DFT results

r2SCAN run on NaSnN (P63mc) finished: cell volume (Z = 2) = 104.5 Å³
EAM (force field) run on AgCuAl2 (P3m1) (remark: doubtful: it relaxed to a cell whose proportions differ from the given one's by over 8%) finished: cell volume (4 atoms) = 62.95 Å³
r2SCAN run on NaPtGa (Pnma) finished: cell volume = 223.0 Å³, number of formula units Z = 4
PBE run on Ta8V2O7 (I4/mmm) finished: cell volume (Z = 2) = 435.5 Å³
PBE+U run on LiPbFe2F9 (C2/c) finished: cell volume (Z = 4) = 717.1 Å³
PBE run on Hf5ZrC2N4 (P-3m1) finished: cell volume (12 atoms) = 146.5 Å³
optB86b-vdW run on sulvanite Cu3NbS4 finished: cell volume = 162.6 Å³, number of formula units Z = 1
PBE0 run on ScGa2AlO6 (Pna2_1) finished: cell volume (40 atoms) = 422.8 Å³
Stillinger-Weber (force field) run on Hg3SSeTe (Cm) finished: cell volume (Z = 2) = 345.0 Å³
MACE-MPA-0+D3(BJ) (machine-learned potential) run on HfTiSi2O8 (P2) finished: cell volume = 126.5 Å³, number of formula units Z = 1, volume per atom = 10.54 Å³
PBEsol run on MnS (I-4m2) finished: cell volume = 76.82 Å³, number of formula units Z = 2
r2SCAN run on Ti2W (P-3m1) finished: cell volume = 49.02 Å³, number of atoms in the cell = 3
PBE+D3(BJ) run on BiSb3Se2Te4 (Cm) finished: cell volume = 604.2 Å³, number of formula units Z = 2
B3LYP run on Ga3AlN4 (Cm) finished: cell volume = 182.2 Å³, number of atoms in the cell = 16
HSE06 run on AuRh7 (Fm-3m) finished: cell volume = 447.4 Å³, number of formula units Z = 4
PBEsol run on In4GaN5 (Imm2) finished: cell volume (20 atoms) = 291.8 Å³
r²SCAN+U run on K2NiF4-type Sr2FeO4 finished: cell volume = 184.8 Å³, number of formula units Z = 2
SevenNet-l3i5 (machine-learned potential) run on In3GaPSb3 (Pm) finished: cell volume = 258.4 Å³, number of formula units Z = 1
PBEsol run on Ba2NiF6 (I4/mmm) finished: cell volume = 264.3 Å³, number of atoms in the cell = 18, volume per atom = 14.68 Å³
PET-OMat-S (machine-learned potential) run on RuAl5Cu2 (P-6m2) finished: cell volume = 117.8 Å³, number of formula units Z = 1
LDA run on SrC2 (P4_2/mnm) finished: cell volume (6 atoms) = 115.8 Å³, volume per atom = 19.30 Å³
PET-OMat-S (machine-learned potential) run on Mn3Ge2 (R-3m) finished: cell volume (hexagonal axes, Z = 6) = 412.8 Å³, volume per atom = 13.76 Å³
r2SCAN run on SnTiO3 (Amm2) finished: cell volume = 126.9 Å³, number of atoms in the cell = 10
r2SCAN run on Gd5YAg4Al2 (I4/mmm) finished: cell volume (24 atoms) = 581.0 Å³